## NbP2 in P-1, No. 2
r2SCAN meta-GGA results
unit cell volume (Z = 2): 96.27 Å³

## cryolite-type Na3YCl6 in P21/c, No. 14
DFT (PBE) results
unit cell volume (20 atoms): 526.2 Å³

## Hf6CoAl2 in P-62m, No. 189
r2SCAN meta-GGA results
unit cell volume: 174.4 Å³
number of formula units Z: 1

## BeICl in Immm, No. 71
rev-vdW-DF2 results
unit cell volume: 355.6 Å³
number of formula units Z: 4
volume per atom: 29.63 Å³

## BeHg2ZnTe4 in R3m, No. 160
vdW-DF2 results
unit cell volume (hexagonal axes): 824.1 Å³
number of formula units Z: 3

## NaKF2 in R-3m
r2SCAN meta-GGA results
unit cell volume (hexagonal axes, 12 atoms): 181.7 Å³

## BaScGeF in P4/nmm, No. 129
SevenNet-0 (machine-learned potential) results
unit cell volume: 201.3 Å³
number of formula units Z: 2
volume per atom: 25.17 Å³

## TaNbW2Se8 in Cmmm, No. 65
DFT-LDA results
unit cell volume: 518.4 Å³
number of formula units Z: 2
volume per atom: 21.60 Å³

## Pt9CdIn2 in P-3m1, No. 164
DFT (PBEsol) results
unit cell volume: 190.3 Å³
number of atoms in the cell: 12

## LiBiSe2 in P-3m1
HSEsol results
unit cell volume (4 atoms): 94.00 Å³

## Cs3Bi3Te2SSe3 in Cm
DFT (PBEsol) results
unit cell volume (Z = 2): 832.0 Å³

## SiC in P-6m2, No. 187
DFT (PBE) results
unit cell volume: 86.42 Å³
number of formula units Z: 4

## Ag5FI4 in I4/mmm
GFN1-xTB (tight binding) results
unit cell volume: 561.3 Å³
number of formula units Z: 2

## NaSr2Y2Os6Si6 in I4/mmm, No. 139
r2SCAN meta-GGA results
unit cell volume: 700.7 Å³
number of atoms in the cell: 34

## CaCuPt2O6 in Cmmm, No. 65
r2SCAN meta-GGA results
unit cell volume (20 atoms): 231.0 Å³

## ThCI in C2/m, No. 12
r2SCAN+rVV10 results
unit cell volume (12 atoms): 319.2 Å³
volume per atom: 26.60 Å³

## BiSbS2I2 in Pmn21, No. 31
rev-vdW-DF2 results
unit cell volume: 362.1 Å³
number of formula units Z: 2

## Tl2VBr4F2 in I4/mmm, No. 139
r2SCAN+rVV10 results
unit cell volume: 467.5 Å³
number of formula units Z: 2

## AuZnAs in P-43m, No. 215
MACE-MPA-0 (machine-learned potential) results
unit cell volume (12 atoms): 242.2 Å³
volume per atom: 20.19 Å³

## MgCdSe2 in R3m, No. 160
r2SCAN+rVV10 results
unit cell volume (hexagonal axes): 326.4 Å³
number of formula units Z: 3

## MgBeAl2Si2N6 in P21, No. 4
r2SCAN meta-GGA results
unit cell volume: 235.7 Å³
number of atoms in the cell: 24
volume per atom: 9.820 Å³

## zinc-blende WN
r2SCAN meta-GGA results
unit cell volume (8 atoms): 100.4 Å³

## BaCo2SnN2 in Cmmm, No. 65
r2SCAN meta-GGA results
unit cell volume: 481.2 Å³
number of formula units Z: 4
volume per atom: 20.05 Å³

## SrLaLiSTe2 in Cmcm
PET-OMat-S (machine-learned potential) results
unit cell volume: 712.0 Å³
number of atoms in the cell: 24